trigonal Si₈C₇ONH (P3m1) by r2SCAN → cell volume per atom 10.4 Å³ per atom
trigonal Zr₄Ge₂CN (P-3m1) by r2SCAN → 4d orbital population per Zr atom (occupied states) 2.9, Zr 4d-band center vs. EF (occupied states) -2.97 eV, 4s orbital population per Ge atom (occupied states) 1.5, Ge 4s-band center vs. EF (occupied states) -8.75 eV, 4p orbital population per Ge atom (occupied states) 2.8, Ge 4p-band center vs. EF (occupied states) -2.86 eV
Ni (Fm-3m) by r2SCAN+D3 → shear modulus of a randomly oriented polycrystal 114 GPa, Young's modulus of a randomly oriented polycrystal 293 GPa, isotropic Poisson's ratio 0.287, C11 324 GPa, C12 181 GPa, C13 181 GPa [measured: shear modulus = 77 GPa (annealed), Young's modulus = 199.5 GPa (soft), Poisson's ratio = 0.32 (fcc, polycrystal), C11 = 251 GPa (fcc, single crystal), C12 = 147 GPa (fcc, single crystal)]
orthorhombic Ta₃Nb₄Pd (Pmmm) by r2SCAN → elastic stiffness C11 268 GPa, elastic stiffness C12 151 GPa, elastic stiffness C13 163 GPa, elastic stiffness C22 257 GPa, elastic stiffness C23 152 GPa, elastic stiffness C33 281 GPa